First-principles data

At the r²SCAN level, Mo6Fe6C (Fd-3m) shows a formation energy relative to the convex hull of 68 meV atom⁻¹, a cohesive energy of 5.30 eV per atom, a DOS at the Fermi level of 0.72 per eV per atom, an unrenormalized Sommerfeld coefficient γ_0 of 22.0 mJ/(mol K²) and a mass density of 9.13 g/cm3.

At the r²SCAN level, orthorhombic Cu-Zn-Al compound Cu8ZnAl4 (Pmm2) shows a formation energy relative to the convex hull of 97 meV atom⁻¹, a cohesive energy of 3.74 eV per atom, a DOS at the Fermi level of 0.23 per eV per atom, an unrenormalized Sommerfeld coefficient γ_0 of 7.0 mJ/(mol K²) and a mass density of 6.72 g/cm3.

At the PBEsol+DMFT level, cubic niobium selenide Nb3Se (Pm-3n) shows a Sommerfeld coefficient of 7.052 mJ/(mol K²).

According to PBEsol+DMFT, MoPt2Se3Te3 (P3m1) has a Sommerfeld coefficient of 17.217 mJ/(mol K²).